Computed values

At the MACE-MPA-0+D3(BJ) (machine-learned potential) level, a C atom occupying a N lattice site (next to 3 Al and 3 Y) in YScAl$_{2}$N$_{4}$ in No. 166 (on 1 of 16 sublattice sites) shows an energy of substitution of 3.56 eV. At the DFT (r2SCAN) level, Sc$_{3}$Fe$_{4}$Ge$_{4}$ in No. 71 shows a calculated density of 6.16 g/cm³, a decomposition energy ΔE$_{d}$ (compound minus competing phases) of 27 meV per atom, a cohesive energy E$_{c}$ of 4.70 eV per atom and a density of states at the Fermi energy of 0.66 per eV per atom. According to DD-r2SCANH with spin-orbit coupling, K$_{2}$PdP$_{2}$ in No. 63 has a computed band gap of 1.97 eV. At the DFT (PBEsol) level, ZrNbC in R3m shows a minimum optical phonon frequency ω$_{min}$ at the Γ point (imaginary modes negative) of 179.8 1/cm. According to r2SCAN+rVV10, LaRh$_{2}$Ga$_{2}$ in No. 129 has a max. eigenvalue of the ω$_{p}$ tensor of 4.20 eV and a ħω_p,max − ħω_p,min of 1.47 eV. According to an optimally tuned hybrid (PBE-based), KInTe$_{2}$ in No. 140 has a tuned short-range exact-exchange mixing parameter of 32.8 % and a ⟨r²⟩ − ⟨r⟩² of the Wannier function used for tuning of 2.90 Å². According to DFT (r2SCAN), NaAsP2Se3S3 in R3 has a computed band gap of 1.79 eV. According to DFT (r2SCAN), KCuO2 in Cmcm (no spin) has a computed minimum direct energy gap of 1.68 eV. At the DFT (PBEsol) level, γ-CuTi-type ZrAg (+3.6% uniaxial deformation along [110], cell otherwise fixed) shows a ρ(300 K) of 17.1 μΩ-cm. At the DFT (r2SCAN) level, MgPdP in No. 189 shows a formation energy per atom of -0.66 eV per atom. According to hybrid DFT (HSE06), BiHfO₃F in P4/nmm has a computed band gap of 4.59 eV. At the DFT (r2SCAN) level, Zr$_{2}$AsTe in No. 194 shows a volume per atom of 22.7 A^3/atom. According to r2SCAN+rVV10, Cs$_{2}$O$_{2}$ in No. 71 has a compression modulus of 29 GPa. At the DFT (r2SCAN) level, Cs$_{2}$MgPd$_{3}$Tl$_{4}$ in No. 166 shows a calculated density of 7.79 g/cm³, a decomposition energy ΔE$_{d}$ (compound minus competing phases) of 32 meV per atom, a cohesive energy E$_{c}$ of 2.68 eV per atom and a density of states at the Fermi energy of 0.20 per eV per atom. At the DFT (PBE) level, Si$_{2}$As$_{2}$O in No. 36 shows an aggregate shear-wave velocity V$_{S}$ of 2.869 km s⁻¹ and a Debye temperature from elastic constants of 340.3 K. According to r2SCAN+rVV10, NaAgAl$_{2}$S$_{4}$ in No. 7 has a calculated density of 2.97 g/cm³, a decomposition energy ΔE$_{d}$ (compound minus competing phases) of 15 meV per atom and a cohesive energy E$_{c}$ of 4.15 eV per atom. According to PBEsol+DMFT at 600 K, Cs$_{2}$CrBr$_{4}$ in No. 123 has a magnetic-ion contribution to the states at the poorer edge of that gap of 65 %. According to r2SCAN+rVV10, for the best-conducting or the mean polarisation, Pt$_{3}$Sn$_{2}$Te$_{2}$ in No. 164 has a lowest plasmon resonance energy (max-conductivity or avg. polarization) of 17.13 eV. At the DFT (r2SCAN) level, Ba3SrIr2 in P-3m1 shows a magnetic moment per atom of 0.00 μB/atom. At the hybrid DFT (HSE06) level, NaCuZrSe$_{3}$ in No. 63 shows a formation energy per atom of -1.23 eV per atom. At the hybrid DFT (HSE06) level, RbKBr2 in Fm-3m shows a computed band gap of 5.34 eV. At the DFT (PBE) level, MgCo$_{3}$B$_{2}$ in No. 191 shows a volume per atom of 10.2 A^3/atom. At the hybrid DFT (HSE06) level, Na$_{3}$AlP$_{2}$ in No. 72 shows a computed minimum direct energy gap of 2.41 eV. At the DFT (r2SCAN) level, LaIn$_{2}$ in No. 74 shows a shear modulus of 33 GPa and a Young's modulus of 82 GPa.